[HSE06] Bi₄AgF₁₃ in I4̄, No. 82, F vacancy (VF), site 8g at 0.07 0.36 0.89 (remark: further charges may be stable): charge-state transition level (1-/1+) referenced to the VBM = 3.80 eV, charge-state transition level (1-/1+) under the CBM = 1.86 eV
[r²SCAN] RuIr2Ga3 in Cmmm: volume-normalised absorption cross-section of a small spherical particle in water over 400–700 nm = 15 μm²/μm³, volume-normalised absorption cross-section of a small spherical particle in water over 700–1350 nm = 9.1 μm²/μm³
[r²SCAN] InZn₅Cu₆ in Cmmm, No. 65: free-carrier plasma frequency = 8.52 eV, √⟨v_F²⟩ = 12.8 ×10⁵ m/s, ρ0 × λ = 8.89 ×10⁻¹⁶ Ω m², minimum plasma energy ħω_p = 8.36 eV, maximum Drude plasma frequency = 8.76 eV, resistivity scaling figure of merit ρλ for the best axis = 8.44 ×10⁻¹⁶ Ω m²
[r²SCAN] Ta₂ScC₃ in Immm, No. 71: free-carrier plasma frequency = 5.35 eV, √⟨v_F²⟩ = 7.38 ×10⁵ m/s, ρ0 × λ = 13.1 ×10⁻¹⁶ Ω m², minimum plasma energy ħω_p = 4.72 eV, maximum Drude plasma frequency = 5.67 eV, resistivity scaling figure of merit ρλ for the best axis = 11.6 ×10⁻¹⁶ Ω m²
[r²SCAN+rVV10 shifted to the HSE06 gap] AgNpCl6 in R-3: calculated energy difference ΔE (absorption onset minus band gap) = 0.00 eV, direct absorption onset at α = 10 μm⁻¹ = 1.75 eV, 589 nm absorption coefficient due to k-conserving transitions = 15 per μm, photovoltaic efficiency limit of a 0.5 μm film from direct optical transitions = 29.6 %
[r²SCAN] SrZnGa in Imm2: volume-normalised absorption cross-section of a small spherical particle in water over 400–700 nm = 17 μm²/μm³, volume-normalised absorption cross-section of a small spherical particle in water over 700–1350 nm = 5.1 μm²/μm³
[r²SCAN+U] RbK2CrF6 in P21/c: Cr–F nearest-neighbor distance = 1.92 Å, K–F nearest-neighbor distance = 2.61 Å, Rb–F nearest-neighbor distance = 2.66 Å
[r²SCAN] Rh₃Ho₇ in P6₃mc, No. 186: Vzz at the Rh nucleus = 8.38 ×10²¹ V/m², asymmetry parameter η of the Rh EFG tensor = 0.27
[r²SCAN] AlIr₂Sr₂ in Immm, No. 71: compression modulus = 85 GPa
[r²SCAN] cubic yttrium oxide in Ia3̄, No. 206, Al–Al defect pair (AlY–AlY): lowest calculated energy vs. the NN pair (charge 0, separation 5.31 Å) = 0.48 eV, lowest calculated energy vs. the NN pair (charge 0, separation 5.35 Å) = 0.29 eV
[HSE06] amorphous aluminum-oxygen (40 at.% Al and 60 at.% O), electrons trapped by the film itself, mean over sites (remark: this method missed its lab check; a learned potential made the glass): vertical charge transition level above the VBM, charge -1 to 0 = 3.71 eV, EC − Et, vertical transition -1 → 0 = 1.75 eV, vertical charge transition level above the VBM, charge -2 to -1 = 2.62 eV, EC − Et, vertical transition -2 → -1 = 2.84 eV
[r²SCAN+rVV10] C8H12ClN3O3S in P21: Vzz at the S nucleus = -26.7 ×10²¹ V/m², asymmetry parameter η of the S EFG tensor = 0.60, absolute value of the nuclear quadrupole coupling constant of sulfur = 44.8 MHz, highest-frequency S NQR line = 23.7 MHz, Vzz at the Cl nucleus = -3.55 ×10²¹ V/m², asymmetry parameter η of the Cl EFG tensor = 0.27
[r²SCAN] GaNiLa₂ in P2₁/m, No. 11: average QTAIM atomic volume of La = 26.2 Å3, average QTAIM atomic volume of Ni = 21.9 Å3, average QTAIM atomic volume of Ga = 25.6 Å3
[r²SCAN] Ta₄C₃ in R3m, No. 160: plasma energy ħω_p along a = 2.1 eV, plasma frequency ωp along c = 1.8 eV
[perturbation theory (r²SCAN)] Ba4Bi2Te in I-42d, temperature: 900, bands: hse06, carriers: electrons, doping: 19: high-frequency dielectric constant used as input to AMSET = 9.0
[PBE0] lithium thiogallate in Amm2, No. 38: calculated energy gap = 1.9 eV [experiment: LiGaS2 (Pna21): band gap 4.15 eV]
[HSE06] Al₂CuPt in P6̄m2, No. 187: lowest Γ-point phonon frequency excluding acoustic modes (imaginary reported as negative) = 82.59 1/cm
[r²SCAN+U] Mn₂CuCaBa₂F₁₄ in C2/c, No. 15: mean atomic volume = 14 Å^3/atom
[r²SCAN with HSE06 band edges] tetragonal barium titanate in P4mm, No. 99, N on the O site (NO), site 2c at 0.5 0 0.52, in the growth that favours it most (remark: By its imaginary polar vibration the perfect crystal would distort at 0 K, and these numbers are for the undistorted form): defect formation energy of the +3 charge state for EF at the valence band edge = -1.77 eV, defect formation energy of the +2 charge state for EF at the valence band edge = -0.61 eV, defect formation energy of the 0 charge state for EF at the valence band edge = 2.05 eV, defect formation energy of the -1 charge state for EF at the valence band edge = 3.52 eV
[r²SCAN] ZnPtPdTi in F4̄3m, No. 216: per-atom electron population of the occupied Zn(3d) states = 10, EF-referenced center of mass of the occupied Zn 3d partial DOS = -7.52 eV
[r²SCAN with HSE06 band edges] Hf₂N₂Se in P6₃/mmc, No. 194, C on the N site (CN), in the growth that favours it most: midgap formation energy = 1.49 eV
[r²SCAN+rVV10] RhPd₂Te₆ in C2/m, No. 12: Vzz at the Pd nucleus = 2.51 ×10²¹ V/m², asymmetry parameter η of the Pd EFG tensor = 0.06, absolute value of the nuclear quadrupole coupling constant of palladium = 40.1 MHz, highest-frequency Pd NQR line = 12.0 MHz, Vzz at the Rh nucleus = 4.31 ×10²¹ V/m², asymmetry parameter η of the Rh EFG tensor = 0.53
[r²SCAN] Zn₄CuMn in P4/mmm, No. 123: wavelength of the reflectance dip = 460 nm, dip reflectance = 54 %
[r²SCAN+rVV10] Fd3̄m ZnAl₂O₄(100) deposited on Fd3̄m ZnGa₂O₄(100), lattice match 2: work of separation per unit area = 5.43 J m⁻², shortest interfacial contact distance = 1.89 Å, potential step due to the interface dipole = 0.496 eV